Simulation summary

V$_{3}$Zn$_{2}$O$_{8}$ (space group C2/m, No. 12) by r2SCAN+U => m*$_{DOS}$ (electrons) 12 mₑ, conduction band effective density of states N$_{c}$ at room temperature 9.9e+20 cm^-3, energy difference from the first conduction band to the next with the same spin 0.24 eV, m$_{h}$ 8.0 mₑ, hole density-of-states effective mass 10 mₑ, valence-band effective DOS at room temperature 8.5e+20 cm^-3
CrY$_{2}$O$_{5}$ (space group Pnma, No. 62) by r2SCAN+U => m*$_{DOS}$ (electrons) 14 mₑ, conduction band effective density of states N$_{c}$ at room temperature 1.3e+21 cm^-3, energy difference from the first conduction band to the next with the same spin 0.00 eV, m$_{h}$ 1.2 mₑ, hole density-of-states effective mass 6.8 mₑ, valence-band effective DOS at room temperature 4.4e+20 cm^-3
VLaS$_{3}$ (space group Pnma, No. 62) by r2SCAN => m*$_{DOS}$ (electrons) 1.2 mₑ, conduction band effective density of states N$_{c}$ at room temperature 3.1e+19 cm^-3, energy difference from the first conduction band to the next with the same spin 0.03 eV, separation between the spin-up and spin-down conduction band minima 0.10 eV, m$_{h}$ 2.5 mₑ, hole density-of-states effective mass 2.7 mₑ
EuLiSiO$_{4}$ (space group P2$_{1}$/c, No. 14) by r2SCAN => m*$_{DOS}$ (electrons) 10 mₑ, conduction band effective density of states N$_{c}$ at room temperature 8.4e+20 cm^-3, energy difference from the first conduction band to the next with the same spin 0.00 eV, separation between the spin-up and spin-down conduction band minima 3.90 eV, m$_{h}$ 24 mₑ, hole density-of-states effective mass 15 mₑ
KCuTiS3 (space group P21/m) by r2SCAN => m*$_{DOS}$ (electrons) 2.0 mₑ, conduction band effective density of states N$_{c}$ at room temperature 7.1e+19 cm^-3, energy separation between the two lowest conduction bands 0.06 eV, m$_{h}$ 1.0 mₑ, hole density-of-states effective mass 2.2 mₑ, valence-band effective DOS at room temperature 8.4e+19 cm^-3
Ce$_{3}$CmZr$_{4}$O$_{14}$ (space group R$\bar{3}$m, No. 166) by r2SCAN+U => m*$_{DOS}$ (electrons) 0.50 mₑ, conduction band effective density of states N$_{c}$ at room temperature 8.8e+18 cm^-3, energy difference from the first conduction band to the next with the same spin 0.33 eV, separation between the spin-up and spin-down conduction band minima 0.09 eV, hole density-of-states effective mass 19 mₑ, valence-band effective DOS at room temperature 2.1e+21 cm^-3
WLi$_{5}$Br$_{8}$ (space group Cmmm, No. 65) by r2SCAN+U => m*$_{DOS}$ (electrons) 9.8 mₑ, conduction band effective density of states N$_{c}$ at room temperature 7.7e+20 cm^-3, energy difference from the first conduction band to the next with the same spin 0.00 eV, m$_{h}$ 45 mₑ, hole density-of-states effective mass 17 mₑ, valence-band effective DOS at room temperature 1.7e+21 cm^-3
LiPuH$_{2}$F$_{6}$ (space group P2$_{1}$/c, No. 14) by r2SCAN => m*$_{DOS}$ (electrons) 14 mₑ, conduction band effective density of states N$_{c}$ at room temperature 1.4e+21 cm^-3, energy difference from the first conduction band to the next with the same spin 0.00 eV, separation between the spin-up and spin-down conduction band minima 1.61 eV, hole density-of-states effective mass 27 mₑ, valence-band effective DOS at room temperature 3.5e+21 cm^-3
GaRaLiF$_{6}$ (space group P312, No. 149) by r2SCAN => m*$_{DOS}$ (electrons) 0.52 mₑ, conduction band effective density of states N$_{c}$ at room temperature 9.3e+18 cm^-3, energy separation between the two lowest conduction bands 2.49 eV, m$_{h}$ 4.2 mₑ, hole density-of-states effective mass 15 mₑ, valence-band effective DOS at room temperature 1.4e+21 cm^-3
Cs2La2TeS3 (space group P3m1) by r2SCAN+rVV10 => m*$_{DOS}$ (electrons) 1.4 mₑ, conduction band effective density of states N$_{c}$ at room temperature 4.3e+19 cm^-3, energy separation between the two lowest conduction bands 0.27 eV, m$_{h}$ 1.3 mₑ, hole density-of-states effective mass 2.6 mₑ, valence-band effective DOS at room temperature 1.1e+20 cm^-3
KLiPO$_{3}$F·H$_{2}$O (space group P2$_{1}$/c, No. 14) by r2SCAN => m*$_{DOS}$ (electrons) 0.55 mₑ, conduction band effective density of states N$_{c}$ at room temperature 1e+19 cm^-3, energy separation between the two lowest conduction bands 0.92 eV, m$_{h}$ 34 mₑ, hole density-of-states effective mass 21 mₑ, valence-band effective DOS at room temperature 2.5e+21 cm^-3
HfNaRbF$_{6}$ (space group P$\bar{3}$1c, No. 163) by r2SCAN => m*$_{DOS}$ (electrons) 0.61 mₑ, conduction band effective density of states N$_{c}$ at room temperature 1.2e+19 cm^-3, energy separation between the two lowest conduction bands 0.68 eV, m$_{h}$ 38 mₑ, hole density-of-states effective mass 39 mₑ, valence-band effective DOS at room temperature 6.1e+21 cm^-3